{"formula": "Nb2Pd4Au3", "sg": "C2/m", "xc": "r2SCAN", "density of states at the Fermi level [per eV per atom]": 0.34}
{"formula": "Ba4Mn3O10", "sg": "Cmce", "xc": "r2SCAN+U", "mass-specific heat capacity at 300 K [J/(g K)]": 0.395}
{"formula": "SrMg2Au", "sg": "Cmcm", "xc": "LDA", "remark": "doubtful: it includes the strain energy of another functional's geometry", "heat of formation [eV/atom]": -0.50}
{"formula": "ordered SrSe0.8S0.2", "sg": "I4/mmm", "case": "conduction-band electrons", "xc": "r2SCAN + spin-orbit coupling", "Seebeck coefficient α for a doping density of 1e+18/cm³ at 900 K [μV K⁻¹]": -634, "Seebeck coefficient α for a doping density of 1e+19/cm³ at 900 K [μV K⁻¹]": -436, "Seebeck coefficient α for a doping density of 1e+20/cm³ at 900 K [μV K⁻¹]": -244, "Seebeck coefficient α for a doping density of 1e+21/cm³ at 900 K [μV K⁻¹]": -85}
{"formula": "In2ClF", "sg": "Pmc21", "xc": "r2SCAN+rVV10", "heat of formation [eV/atom]": -1.39}
{"formula": "melt-quenched amorphous In0.85Ge0.15O1.575", "xc": "r2SCAN+rVV10", "remark": "a learned potential made the glass", "mass density [g/cm³]": 6.53}
{"formula": "PbGa2Se2S2", "sg": "Cccm", "xc": "r2SCAN+rVV10", "electron effective mass for density of states calculations [m_e]": 1.1, "N_C (300 K) [cm^-3]": 2.7e+19, "energy difference between the first and second conduction bands [eV]": 0.59, "effective hole mass [m_e]": 0.71, "m_h* (DOS) [m_e]": 1.3, "VB effective density of states at 300 K [cm^-3]": 3.7e+19}
{"formula": "Ti4VMn5", "sg": "P4/mmm", "xc": "r2SCAN", "bulk modulus [GPa]": 88}
{"formula": "Y4Ru3Zn", "sg": "P4/mmm", "xc": "r2SCAN", "CIELAB lightness L*": 77, "CIE 1976 a* coordinate": 0.00, "CIE 1976 b* coordinate": 8, "C*_ab": 8}
{"formula": "CaCuScSe3", "sg": "P21/m", "case": "conduction-band electrons", "xc": "HSE06 + spin-orbit coupling", "maximum S²σ/τ at 300 K [×10¹⁰ W/(m K² s)]": 6.7, "maximum S²σ/τ at 600 K [×10¹⁰ W/(m K² s)]": 13, "maximum S²σ/τ at 900 K [×10¹⁰ W/(m K² s)]": 19}
{"formula": "BaSrGa4O8", "sg": "P-31m", "xc": "r2SCAN", "5p orbital population per Ba atom (occupied states)": 5.9, "occupied Ba 5p band center relative to the valence band maximum [eV]": -10.76, "4s orbital population per Ga atom (occupied states)": 0.5, "occupied Ga 4s band center relative to the valence band maximum [eV]": -5.35, "4p orbital population per Ga atom (occupied states)": 0.8, "occupied Ga 4p band center relative to the valence band maximum [eV]": -3.02}
{"formula": "FePd5Pt6", "sg": "Immm", "xc": "r2SCAN", "plasma energy [eV]": 5.03, "RMS Fermi velocity [×10⁵ m/s]": 3.80, "bulk resistivity × electron mean free path [×10⁻¹⁶ Ω m²]": 9.23, "lowest Drude plasma frequency [eV]": 4.79, "plasma frequency along the direction where it is highest [eV]": 5.30, "resistivity scaling figure of merit ρλ for the best axis [×10⁻¹⁶ Ω m²]": 8.32}
{"formula": "Be3Se2S", "sg": "Cmc21", "xc": "HSE06", "calculated smallest direct gap [eV]": 4.23, "calculated E_g (with SOC) [eV]": 4.11, "ρ [g/cm³]": 3.73, "energy above the lowest-energy combination of other phases [meV atom⁻¹]": 14}
{"formula": "AgCdSb", "sg": "F-43m", "xc": "r2SCAN+rVV10", "heat of formation [eV/atom]": 0.01}
{"formula": "PbB2ZrS3O3", "sg": "P1", "xc": "PBEsol", "lowest q = 0 optical phonon frequency ν_opt (minus sign if imaginary) [cm^-1]": 55.38, "direction-averaged optical dielectric constant": 6.353, "static refractive index n(0) averaged over directions": 2.521}
{"formula": "BeAl2SiN4", "sg": "I-42m", "case": "Al on Be's site, in the growth that favours it most", "xc": "r2SCAN with HSE06 band edges", "defect formation energy ΔH_D,q (q = +1, E_F = E_V) [eV]": -3.46, "defect formation energy ΔH_D,q (q = 0, E_F = E_V) [eV]": 1.16}
{"formula": "Ba3Fe2RuO9", "sg": "P63mc", "xc": "r2SCAN+U", "N_5d(E_F) of Ba in states/(eV·Ba atom)": 0.048, "N_3d(E_F) of Fe in states/(eV·Fe atom)": 0.15, "N_4d(E_F) of Ru in states/(eV·Ru atom)": 1.86, "N_2p(E_F) of O in states/(eV·O atom)": 0.36}
{"formula": "ordered Sc0.5Al0.5N", "sg": "P2/m", "case": "Cd incorporated on the Al sublattice (Cd_Al) (site 2 of 2), 1/6 substitution", "xc": "LDA", "remark": "doubtful", "total spin magnetic moment of the cell [μ_B]": 0.418, "highest spin magnetic moment among all atomic sites [μ_B]": 0.051}
{"formula": "Na5Ce3S8", "sg": "R-3m", "xc": "r2SCAN", "magnetic moment [Bohr magnetons per atom]": 0.00}
{"formula": "yttrium oxytungstate (Y2WO6)", "sg": "P212121", "xc": "r2SCAN", "m_e*[100] [m_e]": 5.0, "conduction-band effective mass along b [m_e]": 25, "electron effective mass along the c axis [m_e]": 26}
{"formula": "NiRu2Ga3", "sg": "P4/mmm", "xc": "r2SCAN", "ρ × λ (worst axis) [×10⁻¹⁶ Ω m²]": 24.5}
{"formula": "Zr2Sn", "sg": "I4/mmm", "xc": "r2SCAN", "lattice parameter a [Å]": 3.728, "cell length c [Å]": 9.719}
{"formula": "Y4RuCu2In", "sg": "R-3m", "xc": "r2SCAN", "main component V_zz of the EFG tensor at Ru [×10²¹ V/m²]": 4.54, "EFG asymmetry (Ru)": 0.00, "absolute value of eQV_zz/h at the ruthenium nucleus [MHz]": 50.5, "highest Ru NQR frequency [MHz]": 15.2, "main component V_zz of the EFG tensor at Cu [×10²¹ V/m²]": -0.63, "EFG asymmetry (Cu)": 0.00}
{"formula": "ordered Hf0.5Zr0.5O2", "sg": "Cmmm", "xc": "r2SCAN", "5d orbital population per Hf atom (occupied states)": 1.6, "occupied Hf 5d band center relative to the valence band maximum [eV]": -3.29, "4d orbital population per Zr atom (occupied states)": 1.7, "occupied Zr 4d band center relative to the valence band maximum [eV]": -3.29, "2p orbital population per O atom (occupied states)": 4.9, "occupied O 2p band center relative to the valence band maximum [eV]": -2.28}
{"formula": "B-Ta2O5", "sg": "C2/c", "case": "Zn on Ta's site", "xc": "r2SCAN with HSE06 band edges", "remark": "further charges may be stable", "ZPL of the conduction-band-to-defect transition (initial charge state +1) [eV]": 3.14, "classical energy barrier to non-radiative electron capture by the defect in charge state +1 [eV]": 0.01}
{"formula": "CaLaNiO4", "sg": "I4mm", "xc": "r2SCAN+U", "real part of the dielectric constant at a wavelength of 633 nm": 2.4, "imaginary part of the dielectric function at 633 nm": 2.8}
{"formula": "Cs2CaCl2I2", "sg": "I4/mmm", "xc": "PBEsol", "volume [Å^3/atom]": 39.3}
{"formula": "Nb2Mn3Pt", "sg": "P63/mmc", "xc": "r2SCAN + spin-orbit coupling", "magnetic anisotropy energy density [MJ/m³]": 1.45, "magnetocrystalline energy [meV per magnetic atom]": 0.28}
{"formula": "Ca2MgAs2", "sg": "Cmc21", "case": "La on Ca's site, site 4a at 0 0.2 0.34, in the growth that favours it most", "xc": "r2SCAN+rVV10 with HSE06 band edges", "formation energy with the Fermi level at midgap [eV]": 0.11}
{"formula": "LaBiO2Te", "sg": "I4mm", "xc": "r2SCAN", "electron effective mass m* [m_e]": 0.21}
{"formula": "Ba2ZnBi2", "sg": "Ibam", "case": "La incorporated on the Ba sublattice (La_Ba), at the chemical potential limit most favorable to the defect", "xc": "r2SCAN+rVV10 with HSE06 band edges", "formation energy with the Fermi level at midgap [eV]": 0.56}
{"formula": "Rb2NaFeF6", "sg": "Fm-3m", "case": "at T = 300 K", "xc": "r2SCAN+U", "third- to second-order force ratio F_3/F_2 in percent at classical thermal displacements": 25, "percentage contribution of four-phonon processes to the scattering of heat-carrying phonons": 18, "percentage of lattice thermal conductivity from wave-like tunnelling": 13}